First-principles data

| Compound | Symmetry | Theory | Result |
|---|---|---|---|
| rhombohedral B4C | R-3m, no. 166 | r²SCANh | electronic contribution to the dielectric constant 7.42 |
| potassium manganese phosphide (KMnP) | P4/nmm, no. 129 | HSE06 hybrid DFT | electronic contribution to the dielectric constant 6.35; refraction index 2.52; optical birefringence 0.426; reflectance in the transparent region below the gap 0.186; electronic polarizability αe 10.4 Å³ per formula unit |
| Au1 C1 N1 | P6mm, no. 183 | r²SCAN and r²SCAN+rVV10 | electronic contribution to the dielectric constant 6.27; lattice contribution to the static dielectric constant 0.52; refraction index 2.50; optical birefringence 0.010; reflectance in the transparent region below the gap 0.184; electronic polarizability αe 7.39 Å³ per formula unit |
| lanthanum bismuth titanium oxide (La2Bi2Ti3O12) | Fmm2, no. 42 | r2SCAN meta-GGA | electronic contribution to the dielectric constant 5.73; lattice contribution to the static dielectric constant 106; refraction index 2.39; optical birefringence 0.057; reflectance in the transparent region below the gap 0.169; electronic polarizability αe 35.7 Å³ per formula unit |